First-principles data

Formula & Symmetry & Functional & Remark & Total spin moment [μB/formula unit] \\
\hline
Mo$_{2}$FeB & Cmcm & DFT-PBE & - & 0.00 \\
TaNb2Te2 & I4/mmm & r2SCAN+rVV10 & - & 0.00 \\
NiPt4Cu & P3m1 & DFT-r2SCAN & - & 1.6 \\
CuGa$_{5}$S$_{8}$ & F$\bar{4}$3m & DFT-r2SCAN & - & 0.00 \\
Rh2In5 & C2/m & DFT-r2SCAN & - & 0.00 \\
NaFeGeO$_{4}$ & Pnma & DFT-r2SCAN & - & 0.00 \\
SiTe (silicon monotelluride) & Cmc2$_{1}$ & r2SCAN+rVV10 & - & 0.00 \\
LaBeAl & P$\bar{6}$m2 & DFT-PBE & - & 0.3 \\
BaPdSc$_{2}$O$_{6}$ & P6$_{3}$/mcm & r2SCAN+rVV10 & - & 0.00 \\
half-Heusler TaCoSn & F-43m & DFT-r2SCAN & - & 0.00 \\
monoclinic ferric arsenate & - & r2SCAN+rVV10 & - & 0.00 \\
CdV$_{2}$As$_{2}$O$_{10}$ & Fdd2 & PBE+U & another spin order may be lower & 2.00 \\